Calculated properties

## CuGaCrO4 (No. 91)
r2SCAN+U shifted to the HSE06 gap results
refractive index at 589 nm (across c): 2.70
refractive index at 589 nm (along c): 2.75

## BiZnO2Cl (No. 11)
r2SCAN+rVV10 results
hole density of states mass: 3.8 m_e
effective density of valence states at 300 K: 1.8e+20 per cm³
distance to the next valence band: 0.00 eV